Computed values

Q: What does r2SCAN meta-GGA give for NbSi (space group Pnma)?
A: The volume of the conventional unit cell is 122.9 Å³, the number of formula units Z is 4 and the volume per atom is 15.36 Å³.

Q: What does DFT (PBEsol) give for orthorhombic IrCu2Al3 (space group Fmm2, orthorhombic)?
A: The unit cell volume (Z = 4) is 330.7 Å³ and the volume per atom is 13.78 Å³.

Task: estimate the DFT (PBEsol) result for hexagonal LuAuGe (space group P6_3mc, hexagonal).
Answer: cell volume (6 atoms) 116.7 Å³

Q: What does r2SCAN meta-GGA give for tetragonal Ti3PdAl4 (space group P4/mmm, tetragonal)?
A: The unit-cell volume (Z = 1) is 125.0 Å³.

Task: estimate the r2SCAN+D3(BJ) result for C7H5Cl2NO2 (space group P-1).
Answer: cell volume 384.0 Å³ and number of formula units Z 2

Task: estimate the SevenNet-l3i5+D3(BJ) (machine-learned potential) result for monoclinic ScTaCl8 (space group P2, monoclinic).
Answer: unit cell volume (Z = 1) 266.0 Å³

Task: estimate the r2SCAN meta-GGA result for rhombohedral Ir3Sn4 (space group R-3m, rhombohedral).
Answer: cell volume (hexagonal axes, Z = 3) 426.9 Å³

Q: What does SevenNet-0 (machine-learned potential) give for ilmenite-type ZnTiO3?
A: The volume of the conventional unit cell (hexagonal axes, Z = 6) is 320.7 Å³ and the volume per atom is 10.69 Å³.

Q: What does vdW-DF-C09 give for rhombohedral Sr4Pt2Pd (space group R-3m, rhombohedral)?
A: The unit-cell volume (hexagonal axes, 21 atoms) is 562.2 Å³.

Task: estimate the r2SCAN+rVV10 result for TaCr2 (space group Fd-3m).
Answer: unit-cell volume (Z = 8) 325.2 Å³

Task: estimate the r2SCAN meta-GGA result for hexagonal Ag3Nb4S8 (space group P6_3mc, hexagonal).
Answer: unit cell volume 578.1 Å³, number of formula units Z 2 and volume per atom 19.27 Å³

Q: What does PET-OMat (a learned potential that was trained on PBE), at its own relaxed structure and not DFT's give for rock-salt RbI (space group Fm-3m, cubic)?
A: The unit cell volume (8 atoms) is 420.4 Å³ and the volume per atom is 52.55 Å³.

Q: What does HSE06 hybrid DFT give for rhombohedral PbAl4Sb4S (space group R3m, rhombohedral)?
A: The unit cell volume (hexagonal axes) is 915.6 Å³ and the number of formula units Z is 3.

Task: estimate the GFN1-xTB (tight binding) result for WNb3S7Se (space group P3m1).
Answer: volume of the conventional unit cell (12 atoms) 199.3 Å³

Task: estimate the r2SCAN+D3(BJ)-ATM result for orthorhombic Sr6Zn5Al (space group Cmmm, orthorhombic).
Answer: conventional cell volume 698.0 Å³, number of formula units Z 2 and volume per atom 29.08 Å³

Task: estimate the PET-MAD-S 1.6 (machine-learned potential) result for cubic Tl3SbS4 (space group I-43m, cubic).
Answer: unit cell volume 466.0 Å³ and number of atoms in the cell 16